Computed values

rock-salt YP | the relaxation of a second structure type (r2SCAN+rVV10) | calculated E_g^KS(zinc-blende phase) − E_g^KS(initial phase) 1.88 eV | volume difference of the zinc-blende polymorph relative to the original structure 35.6 %